Computed values

* orthorhombic Rb$_{2}$Cu$_{2}$STe [Amm2]: PET-MAD-S 1.6 (machine-learned potential) unit cell volume 410.5 Å³, number of formula units Z 2
* delta-Pd2Al3 [P-3m1]: optB88-vdW volume of the conventional unit cell (Z = 1) 81.48 Å³, volume per atom 16.30 Å³
* monoclinic Sn$_{2}$Cu$_{5}$Te$_{7}$ (tin copper telluride) [C2]: PET-OMat-S (machine-learned potential) volume of the unit cell 804.6 Å³, number of formula units Z 2, volume per atom 28.73 Å³
* monoclinic TaNi$_{4}$Ga intermetallic [C2/m]: r²SCAN+rVV10 unit cell volume (12 atoms) 143.6 Å³
* rock-salt yttrium nitride: DFT (PBEsol) cell volume (Z = 4) 114.0 Å³
* elpasolite K$_{2}$NaScF$_{6}$: r2SCAN meta-GGA volume of the unit cell 600.4 Å³, number of formula units Z 4, volume per atom 15.01 Å³
* tetragonal AgBiOSe [P4/nmm]: HSE06+D3 unit-cell volume 143.8 Å³, number of formula units Z 2, volume per atom 17.98 Å³
* triclinic KCrO$_{2}$(AsO$_{4}$) [P$\bar{1}$]: r²SCAN+rVV10 unit-cell volume 233.6 Å³, number of formula units Z 2
* orthorhombic Y$_{2}$MnS$_{4}$ (yttrium manganese sulfide) [Cmc2$_{1}$]: DFT (PBE) conventional cell volume 601.2 Å³, number of formula units Z 4
* orthorhombic AgRhGeO$_{4}$ [Pnma]: r2SCAN meta-GGA cell volume V (28 atoms) 355.3 Å³
* hexagonal platinum silicide [P6$_{3}$/mmc]: LAK cell volume (4 atoms) 64.35 Å³
* monoclinic In$_{2}$HfBr$_{6}$ (indium hafnium bromide) [C2/m]: DFT (PBEsol) unit cell volume (18 atoms) 561.8 Å³
* monoclinic CdTi$_{2}$C (cadmium titanium carbide) [Cm]: DFT (PBEsol) cell volume (8 atoms) 116.6 Å³, volume per atom 14.57 Å³
* β-molybdenum disilicide [P6$_{2}$22]: DFT-LDA volume of the unit cell 117.1 Å³, number of atoms in the cell 9
* FeCo2Pd [Pmm2]: DFT (PBEsol) unit-cell volume 47.09 Å³, number of formula units Z 1, volume per atom 11.77 Å³
* orthorhombic MgCuP (magnesium copper phosphide) [Pnma]: SevenNet-l3i5 (machine-learned potential) volume of the unit cell (12 atoms) 178.9 Å³
* α-sodium antimony disulfide: r²SCAN+rVV10 cell volume (Z = 4) 378.4 Å³
* cubic Cs$_{4}$SnTe$_{4}$ (cesium tin telluride) [P$\bar{4}$3n]: r²SCAN+rVV10 conventional cell volume 3627 Å³, number of formula units Z 8
* monoclinic InAlTe$_{2}$S [Cm]: r²SCAN+D3(BJ) cell volume (20 atoms) 580.5 Å³
* orthorhombic copper indium telluride [Pmn2$_{1}$]: r2SCAN meta-GGA unit-cell volume (Z = 2) 243.7 Å³
* C2H8NO2P [P21/c]: r²SCAN+D3(BJ)-ATM volume of the conventional unit cell (56 atoms) 464.7 Å³
* orthorhombic AgAl$_{3}$As$_{2}$S$_{2}$ [Pmc2$_{1}$]: r2SCAN meta-GGA cell volume 353.9 Å³, number of formula units Z 2
* Tl4HgZn5Te8 [C2]: r2SCAN meta-GGA unit-cell volume 1085 Å³, number of formula units Z 2
* triclinic SrLa$_{3}$Cr$_{2}$Ru$_{2}$O$_{12}$ [P1]: r2SCAN meta-GGA unit cell volume (20 atoms) 241.0 Å³